Calculated properties

La2Rh4PtAs3 (P-4m2); r2SCAN; mean La Bader volume: 20.1 Å3; mean Rh Bader volume: 18.1 Å3; mean Pt Bader volume: 20.5 Å3; mean As Bader volume: 17.6 Å3